orthorhombic thallium gadolinium zinc selenide TlGdZnSe3 in Cmcm; r2SCAN+rVV10; hole mass (along a) 0.67 m_e; hole mass (along b) 0.75 m_e; hole mass (along c) 0.99 m_e
orthorhombic thorium telluride ThTe3 in Cmcm; r2SCAN+rVV10; hole mass (along c) 0.93 m_e; hole mass (along a) 1.4 m_e; hole mass (along b) 2.0 m_e